Calculated properties

Calculations on the Co2Ni13(2-10) surface (P-1, triclinic) with r²SCAN (remark: on (2−10), O next to Co, H to Co and Ni) yield a barrier to splitting adsorbed H2O in r2SCAN of 0.92 eV, a barrier to splitting gaseous H2O in r2SCAN of 0.45 eV and a transition-state energy for splitting H2O in r2SCAN of 0.455 eV.